Simulation summary

Within RPBE, Mg14Rh6IrCu21 (R-3) (remark: +2.54 eV on another face) is found to have a C adsorption energy (RPBE) of 2.83 eV.
Within RPBE, the (0001) surface of InP3 (R-3m) is found to have a C adsorption energy (RPBE) of 4.01 eV.